Calculated properties

Ag2PbGeF8 (space group P2/m) by r2SCAN => formation energy from the elements -2.13 eV atom⁻¹
Ta2Pt3S4Se6 (space group P3m1) by rev-vdW-DF2 => formation energy from the elements -0.61 eV atom⁻¹
Ti2WPd (space group P4/mmm) by r2SCAN => formation energy from the elements -0.36 eV atom⁻¹
Zr3TiSe8 (space group Cmmm) by MACE-MPA-0 (machine-learned potential) => formation energy from the elements -1.12 eV atom⁻¹
PbCoPuO6 (space group P-31c) by r2SCAN+U => formation energy from the elements -1.83 eV atom⁻¹
Y3Au4Al7 (space group C2/m) by r2SCAN => formation energy from the elements -0.75 eV atom⁻¹
FeCo2RhN (space group P4/mmm) by r2SCAN => formation energy from the elements -0.05 eV atom⁻¹
Pt2GeO6 (space group C2/m) by r2SCAN+rVV10 => formation energy from the elements -0.97 eV atom⁻¹
CuHg2AlTe4 (space group I-42m) by HSE06 => formation energy from the elements -0.39 eV atom⁻¹
AsSeS (space group P21) by r2SCAN+rVV10 => formation energy from the elements -0.06 eV atom⁻¹
BaSrPb4O6 (space group Amm2) by rSCAN (remark: doubtful: it includes the strain energy of another functional's geometry) => formation energy from the elements -1.83 eV atom⁻¹
Na2CrZr2S6 (space group C2/m) by r2SCAN => formation energy from the elements -1.58 eV atom⁻¹